[PBE+D3] PBrCl2 in Pnma: formation enthalpy = -0.6 eV atom⁻¹
[r2SCAN] Bi5Ca4Li7 in I-4: formation enthalpy = -0.8 eV atom⁻¹
[r2SCAN] MoNbKO6 in R3m: formation enthalpy = -2.4 eV atom⁻¹
[PBEsol] CuLa2 in C2/m: formation enthalpy = -0.1 eV atom⁻¹
[r2SCAN+rVV10] SnCaRb2Po4 in I-42m: formation enthalpy = -0.9 eV atom⁻¹
[r2SCAN] WNbCSi in R3m: formation enthalpy = -0.1 eV atom⁻¹
[r2SCAN] CrLiNaO4 in Cmcm: formation enthalpy = -2.1 eV atom⁻¹
[rev-vdW-DF2] RuOCl2 in Immm: formation enthalpy = -0.9 eV atom⁻¹
[HSEsol] Cs2PdI3Cl3 in R3m: formation enthalpy = -1.1 eV atom⁻¹
[r2SCAN] CrMo2B2 in P4/mbm: formation enthalpy = -0.4 eV atom⁻¹
[r2SCAN] Ti2ON2 in Iba2: formation enthalpy = -2.1 eV atom⁻¹
[r2SCAN+U+rVV10] Mn2GeO5 in Pmmn: formation enthalpy = -1.8 eV atom⁻¹
[r2SCAN] VTa2B4C in R-3m: formation enthalpy = -0.7 eV atom⁻¹
[r2SCAN] Fe4Cu2S7 in C2: formation enthalpy = -0.5 eV atom⁻¹
[PBE] rubidium auride (RbAu) in F-43m: formation enthalpy = -0.2 eV atom⁻¹
[r2SCAN] ScGeSbO6 in P321: formation enthalpy = -2.3 eV atom⁻¹
[r2SCAN] In5Li2 in P4/mmm: formation enthalpy = -0.2 eV atom⁻¹
[r2SCAN] Cs2PtI4 in P4/mmm: formation enthalpy = -1.1 eV atom⁻¹
[r2SCAN+rVV10] Bi3Yb4 in I-43d, spin-unpolarized: formation enthalpy = -1.1 eV atom⁻¹
[r2SCAN+rVV10] NdSbTe in P4/nmm: formation enthalpy = -1.4 eV atom⁻¹
[r2SCAN] Ca3Cu2O4F2 in I4/mmm: formation enthalpy = -2.6 eV atom⁻¹
[r2SCAN+rVV10] Zn2Mg2TeSe3 in Amm2: formation enthalpy = -1.0 eV atom⁻¹
[r2SCAN] Na4MgCr3O12 in Cc: formation enthalpy = -2.1 eV atom⁻¹
[r2SCAN] Li2IBr in R-3m: formation enthalpy = -1.5 eV atom⁻¹